Simulation summary

r2SCAN meta-GGA gives Sr3Ac2UN6 [C2/m] a calculated minimum vertical band gap in the presence of SOC of 1.21 eV. r2SCAN meta-GGA predicts that LaVN3 [P1] has a dimensionless Fröhlich coupling strength for electrons of 1.52, a polaron binding energy for electrons of 87 meV, a polaron effective mass m*p (electron) of 2.8 mₑ, a Fröhlich electron-phonon coupling parameter for holes of 1.03, a polaron binding energy Ep (holes) of 58 meV and an effective mass of the hole polaron of 1.2 mₑ. r2SCAN meta-GGA predicts that VNiCuZn [P4mm] has a shear modulus G of 67.5 GPa, a modulus of elasticity of 177 GPa, a Poisson's ratio ν of 0.31, a mass per unit volume of 8.18 g/cm3, a modulus of hydrostatic compression of 158 GPa and a Ranganathan–Ostoja-Starzewski anisotropy index of 1.9. r2SCAN+rVV10 predicts that Al19Hf17.5O63.5 glass (remark: a learned potential made the glass) has a high-frequency dielectric constant ε∞ of 3.66 and an ε(0) of 14.1. r2SCAN+rVV10 gives NaNpTeSe [R3m] a volume per atom of 30 Å3/atom. r2SCAN shifted to the HSE06 gap gives Fr2RbPdF6 [I4/mmm] a photon energy at which the direct absorption coefficient reaches 1 μm⁻¹ of 3.44 eV, a calculated offset of the absorption onset above the band gap of 0.51 eV, a photon energy at which the direct absorption coefficient reaches 10 μm⁻¹ of 3.48 eV, a direct optical absorption coefficient α at λ = 589 nm of 0.00 per μm and an ideal solar cell efficiency for a 0.5 μm thick absorber with direct absorption only of 0.6 %. PBEsol+DMFT gives Nb3W3Mo3MnFe2 [Imm2] a calculated energy band gap of 0.0 eV. r2SCAN+U predicts that ferric vanadate [I-4] has an effective mass of electrons in the (001) plane of 1.9 mₑ. r2SCAN meta-GGA predicts that La3CoAl3Si2 [P-62m] has a shear modulus G of 45.6 GPa, a modulus of elasticity of 114 GPa, a Poisson's ratio ν of 0.25, a mass per unit volume of 5.20 g/cm3, a modulus of hydrostatic compression of 74.0 GPa and a Ranganathan–Ostoja-Starzewski anisotropy index of 1.2. HSE06 hybrid DFT predicts that BiVO4 [Pbcn] has a calculated smallest direct gap of 3.73 eV, a calculated energy gap including spin-orbit interaction of 3.49 eV and a calculated minimum vertical band gap in the presence of SOC of 3.49 eV. HSE06 hybrid DFT gives As on Si's site next to Mg on Si's site in α-quartz SiO2 [P3221] (remark: the host may rearrange around As_Si–Mg_Si(+1)) a (0/+1) level relative to the valence band maximum of 1.37 eV and a (0/+1) level's depth below the conduction band minimum of 6.41 eV. r2SCAN+rVV10 with HSE06 band edges predicts that a Pb(i) center in Pb2Ti3O8 [C2/m] (remark: further charges may be stable) has an unpaired electron number in the q = +4 state of 0.00, an unpaired electron number in the q = +2 state of 0.00, an unpaired electron number in the q = +1 state of 1 and an unpaired electron number in the q = 0 state of 2. r2SCAN+rVV10 predicts that Sb(BO3)(TeO3) [P31c] has a formation energy from the elements of -1.7 eV per atom. r2SCAN with HSE06 band edges gives a Ta(Li) center in Li8Ta2O9 [P-1] (Wyckoff position 2i (0.29, 0.63, 0.05), at the chemical potential limit that most favours the defect) (remark: further charges may be stable) a defect formation energy at the valence band maximum (q = -2) of 13.83 eV. r2SCAN+U+rVV10 gives Fe3Cl8 [C2/m] an iron 3d occupation number per atom of 6.0, a normalized first moment of the occupied Fe 3d projected density of states about the VBM of -4.92 eV, a chlorine 3p occupation number per atom of 5.5 and a normalized first moment of the occupied Cl 3p projected density of states about the VBM of -2.11 eV. r2SCAN meta-GGA predicts that Ba3Ag9In2 [Immm] has an Im ε_inter at ħω = 0.5 eV of 87, an Im ε_inter at ħω = 0.75 eV of 57, an Im ε_inter at ħω = 1 eV of 38, an Im ε_inter at ħω = 1.25 eV of 25, an Im ε_inter at ħω = 1.5 eV of 21 and an Im ε_inter at ħω = 2 eV of 13. r2SCAN meta-GGA predicts that Ba2Mg7H18 [P-1] has an electron mass 14° off the [101] direction of 0.72 mₑ, an electron mass 10° off the [10−1] direction of 1.1 mₑ and an electron effective mass m* along a direction tilted 5° from the reciprocal axis b* of 2.2 mₑ. r2SCAN+rVV10 gives RbTlMgBr6 [P312] an abs(CQ) for Br of 181 MHz and a highest-frequency Br NQR line of 98.1 MHz. r2SCAN with HSE06 band edges gives a Sn(S) center in SrSnS3 [Pnma] (on the 4c site with fractional coordinates (0.47, 0.25, 0.1)) (remark: further charges may be stable) a (+2/+4) level relative to the valence band maximum of 0.69 eV, a (+2/+4) level's depth below the conduction band minimum of 0.92 eV, a (+1/+2) level relative to the valence band maximum of 0.91 eV and a (+1/+2) level's depth below the conduction band minimum of 0.70 eV. r2SCAN with HSE06 band edges gives an O(N) center in Sr5Mo2N7 [P-1] (Wyckoff site 2i, x = 0.47, y = 0.35, z = 0.42) (remark: further charges may be stable) a 300 K emission peak width (FWHM) for capture of a VBM hole by the 0 charge state of 0.54 eV. r2SCAN meta-GGA predicts that Ru2OF5 [P3121] has an effective mass of electrons in the (001) plane of 11 mₑ and a c-axis electron effective mass of 12 mₑ. r2SCAN meta-GGA predicts that BaNi5Sb2 [Immm] has a mass per unit volume of 8.05 g/cm3. r2SCAN meta-GGA predicts that Sr3Ca2Rh2 [C2/m] has an unscreened Drude plasma energy of 2.89 eV, a smallest eigenvalue of the unscreened plasma frequency tensor of 2.32 eV, a lowest plasmon excitation energy of 6.01 eV, a localized surface plasmon resonance quality factor −ε1/ε2 at 633 nm of 0.33, a solar absorptance of an opaque sample of 46 % and a visible light transmittance of a 10 nm film of 39 %. r2SCAN meta-GGA predicts that Ag4ZnIn2 [C2/m] has an energy width ΔE of the hyperbolic window of 0.00 eV and a mean imaginary part of the interband dielectric function from 800 to 2500 nm of 50.